With r²SCAN, we obtain for LiCd2AlO4 in No. 121 (on the lattice of LiZn2AlO4) a min. optical phonon freq. at Γ (imag. as negative) of 102.0 cm^-1, an ε∞ (isotropic average) of 3.751, a mean long-wavelength refractive index of 1.937 and a birefringence n∥ − n⊥ relative to the optic axis of 0.031. Calculations on electrons in anti-Ruddlesden–Popper Ca4Bi2O with r²SCAN + spin-orbit coupling (remark: The undoped crystal's own electrons and holes change the coefficient by 10 μV/K or more up to 10¹⁸ per cm³ at 900 K, and the second set's often at heavier doping and lower temperature too. Those values hang on the gap, and on giving electrons and holes the same relaxation time. r2SCAN usually makes a gap too narrow. HSE06 gives these bands a gap of 0.87 eV) yield an absolute Seebeck coefficient S(T = 300 K) at doping level N = 1e+18 cm⁻³ of -341 μV/K, an absolute Seebeck coefficient S(T = 300 K) at doping level N = 1e+19 cm⁻³ of -160 μV/K and an absolute Seebeck coefficient S(T = 300 K) at doping level N = 1e+20 cm⁻³ of -53 μV/K. Calculations on Ca3Ni2Cu2As4 in No. 164 with r²SCAN yield an average interband ε₂ between 800 and 2500 nm of 13. With r²SCAN, we obtain for Ti2PtCu2AuZn2 in No. 115 a gold 5d occupation number per atom of 9.6, a mean energy of the filled gold 5d states measured from the Fermi level of -5.59 eV, a zinc 3d occupation number per atom of 10 and a mean energy of the filled zinc 3d states measured from the Fermi level of -7.46 eV.